First-principles data

r2SCAN gives Ni2TiSn (Fm-3m, No. 225) a unit-cell volume of 223.2 Å³ and a number of atoms in the cell of 16.
r2SCAN gives Al6PAs5 (Cm, No. 8) a unit-cell volume of 539.4 Å³, a number of atoms in the cell of 24 and a volume per atom of 22.47 Å³.
r2SCAN gives Eu2GdOsO6 (R-3) a unit-cell volume (hexagonal axes, 30 atoms) of 414.3 Å³.
r2SCAN+D4 gives Li2ZrF6 (P-31m, No. 162) a unit-cell volume (9 atoms) of 97.83 Å³.